Computed values

| crystal | space group | method | ⟨ε_2^inter⟩ (800–2500 nm) |
|---|---|---|---|
| Pd3RuAs2 | Ibam | r2SCAN | 28 |